| Formula | Space group | Functional | Result |
|---|---|---|---|
| Sc₂Ba₂O₅ | P4/mmm | BLYP | unit cell volume 149.0 Å³; number of atoms in the cell 9 |
| BiIrRhSb | P3m1 | DFT (PBEsol) | unit cell volume (Z = 1) 79.96 Å³; volume per atom 19.99 Å³ |